DFT results

| crystal | symmetry | system | functional | result |
|---|---|---|---|---|
| tetragonal CaOsB | P4/nmm | - | PBEsol | crystallographic density D<sub>x</sub> 6.33 g/cm³; D(E<sub>F</sub>) 0.70 per eV per atom |
| BaNbS3 | Pma2 | - | r2SCAN | crystallographic density D<sub>x</sub> 4.38 g/cm³; cohesive energy 5.12 eV per atom; D(E<sub>F</sub>) 0.73 per eV per atom |
| rhombohedral Ti<sub>3</sub>Ru<sub>2</sub>Rh<sub>2</sub>Sn<sub>4</sub> | R-3m | - | r2SCAN | crystallographic density D<sub>x</sub> 8.21 g/cm³; cohesive energy 5.11 eV per atom; D(E<sub>F</sub>) 0.70 per eV per atom |
| orthorhombic ScCoIn<sub>2</sub> | Cmcm | nonmagnetic calculation | r2SCAN | crystallographic density D<sub>x</sub> 7.32 g/cm³; cohesive energy 3.62 eV per atom; D(E<sub>F</sub>) 0.638 per eV per atom |